First-principles data

formula  space group  lab value  functional  remark  formation energy [eV/atom]
Zr2Ir5Si3  Cmc2_1  -  DFT-r2SCAN  -  -0.94
AgNi8CuSn2  P3m1  -  r2SCAN+rVV10  -  0.07
Ca2HfVO6  C2/m  -  r2SCAN+U  -  -3.30
AuScO2  R-3m  -  SevenNet-l3i5 (machine-learned potential)  -  -2.22
Y6NiSi2S14  P3  -  DFT-r2SCAN  -  -1.83
C6H14Ge3N2O6  P2_12_12  -  r2SCAN+rVV10  -  -0.67
ScGe2  Cmcm  -  DFT-PBEsol  -  -0.66
CdPbC4N4S4  C2  -  DFT-HSE06  -  0.13
MgBr2  P-3m1  formation enthalpy -524.26 kJ/mol (single crystal, 298 K, solution calorimetry)  DFT-PBE  -  -1.51
ZnIn2GeN4  I-42m  -  MACE-MPA-0+D3(BJ) (machine-learned potential)  -  -0.15
Ba8Mg3RuW4O24  Pm-3m  -  r2SCAN+U  -  -2.88
SrPdGa2  Cmcm  -  DFT-r2SCAN  -  -0.67
Mg2CdSnS4  R3m  -  r2SCAN+SOC  doubtful: it includes the strain energy of another functional's geometry  -1.09
Tl2AgPbBr6  P2_1/c  -  r2SCAN+rVV10  -  -0.79
Eu2VF8  P-1  -  r2SCAN+U  -  -3.85
RhAl8  I4/mmm  -  r2SCAN+SOC  -  -0.23